## Fm-3m LiF(100) on Fm-3m SrSe(100)
r²SCAN+rVV10 results
separation work: 0.335 J/m²
shortest nearest-neighbor distance across the interface: 2.78 Å
interface dipole (ID): -0.641 eV

## Rb5SiO5H in C2/m, conduction electrons
r²SCAN + spin-orbit coupling results
(S²σ/τ)_max at T = 300 K: 2.8 ×10¹⁰ W/(m K² s)
(S²σ/τ)_max at T = 600 K: 7.6 ×10¹⁰ W/(m K² s)
(S²σ/τ)_max at T = 900 K: 12 ×10¹⁰ W/(m K² s)